Calculated properties

Q: What does r2SCAN + SOC give for Cs<sub>2</sub>UO<sub>4</sub> (cesium uranium oxide) in No. 139?
A: The intrinsic Seebeck coefficient at 900 K is 761 μV K⁻¹.

Task: estimate the HSE06 + SOC result for HgCd<sub>2</sub>Se<sub>3</sub> (mercury cadmium selenide) in No. 9.
Answer: Seebeck coefficient along the maximum-conductivity direction at zero doping and T = 600 K -526 μV K⁻¹, Seebeck coefficient along the maximum-conductivity direction at zero doping and T = 900 K -344 μV K⁻¹, intrinsic thermopower along the second most conductive direction at 600 K -528 μV K⁻¹, intrinsic thermopower along the second most conductive direction at 900 K -345 μV K⁻¹, Seebeck coefficient α without doping (third most conductive axis, T = 600 K) -524 μV K⁻¹ and Seebeck coefficient α without doping (third most conductive axis, T = 900 K) -344 μV K⁻¹

Task: estimate the r2SCAN + SOC result for AsS<sub>2</sub> in No. 4.
Answer: Seebeck coefficient along the maximum-conductivity direction at zero doping and T = 900 K -438 μV K⁻¹, intrinsic thermopower along the second most conductive direction at 900 K 66 μV K⁻¹ and Seebeck coefficient α without doping (third most conductive axis, T = 900 K) -154 μV K⁻¹

Task: estimate the r2SCAN + SOC result for ordered Mg<sub>0.125</sub>Cd<sub>0.875</sub>Te in No. 216.
Answer: intrinsic Seebeck coefficient at 600 K -662 μV K⁻¹ and intrinsic Seebeck coefficient at 900 K -431 μV K⁻¹

Task: estimate the HSE06 + SOC result for Ag5SbS4 in Cmc21.
Answer: intrinsic a-axis thermopower at 900 K -320 μV K⁻¹, b-axis Seebeck coefficient α<sub>b</sub> (undoped, T = 900 K) -818 μV K⁻¹ and intrinsic Seebeck coefficient along the c axis at 900 K -657 μV K⁻¹

Q: What does HSE06 + SOC give for LaIr<sub>4</sub>B<sub>4</sub> (lanthanum iridium boride) in No. 86?
A: The intrinsic a-axis thermopower at 300 K is -20 μV K⁻¹, the intrinsic a-axis thermopower at 600 K is -36 μV K⁻¹, the intrinsic a-axis thermopower at 900 K is -42 μV K⁻¹, the intrinsic Seebeck coefficient along the c axis at 300 K is 14 μV K⁻¹, the intrinsic Seebeck coefficient along the c axis at 600 K is 23 μV K⁻¹ and the intrinsic Seebeck coefficient along the c axis at 900 K is 33 μV K⁻¹.

Q: What does r2SCAN + SOC give for ScIrGe (scandium iridium germanide) in No. 62 (remark: The undoped crystal's own electrons and holes change the coefficient by 10 μV/K or more up to 10²¹ per cm³ at 300 K, up to 10²¹ at 600 K and up to 10²¹ at 900 K, and the second set's often at heavier doping and lower temperature too. Those values, of which some even have their sign reversed, hang on the overlap, and on giving electrons and holes the same relaxation time. HSE06 gives these bands no gap)?
A: The intrinsic Seebeck coefficient along the c axis at 300 K is 34 μV K⁻¹, the intrinsic Seebeck coefficient along the c axis at 600 K is 56 μV K⁻¹ and the intrinsic Seebeck coefficient along the c axis at 900 K is 59 μV K⁻¹.

Q: What does r2SCAN + SOC give for BiAs<sub>3</sub>S<sub>6</sub> in No. 11 (remark: The undoped crystal's own electrons and holes change the coefficient by 10 μV/K or more up to 10¹⁹ per cm³ at 900 K, and the second set's often at heavier doping and lower temperature too. Those values hang on the gap, and on giving electrons and holes the same relaxation time. r2SCAN usually makes a gap too narrow. HSE06 gives these bands a gap of 1.26 eV)?
A: The intrinsic Seebeck coefficient at 600 K is -293 μV K⁻¹ and the intrinsic Seebeck coefficient at 900 K is -211 μV K⁻¹.

Q: What does r2SCAN + SOC give for BaBiSe2F in P4/nmm (remark: The undoped crystal's own electrons and holes change the coefficient by 10 μV/K or more up to 10¹⁹ per cm³ at 600 K and up to 10²⁰ at 900 K, and the second set's often at heavier doping and lower temperature too. Those values, of which some even have their sign reversed, hang on the gap, and on giving electrons and holes the same relaxation time. r2SCAN usually makes a gap too narrow. HSE06 gives these bands a gap of 0.54 eV)?
A: The intrinsic a-axis thermopower at 300 K is -420 μV K⁻¹, the intrinsic a-axis thermopower at 600 K is -298 μV K⁻¹, the intrinsic a-axis thermopower at 900 K is -235 μV K⁻¹, the intrinsic Seebeck coefficient along the c axis at 300 K is 655 μV K⁻¹, the intrinsic Seebeck coefficient along the c axis at 600 K is 556 μV K⁻¹ and the intrinsic Seebeck coefficient along the c axis at 900 K is 456 μV K⁻¹.

Q: What does r2SCAN + SOC give for In<sub>2</sub>Se<sub>5</sub> (indium selenide) in No. 9?
A: The Seebeck coefficient along the maximum-conductivity direction at zero doping and T = 900 K is -718 μV K⁻¹, the intrinsic thermopower along the second most conductive direction at 900 K is -277 μV K⁻¹ and the Seebeck coefficient α without doping (third most conductive axis, T = 900 K) is -538 μV K⁻¹.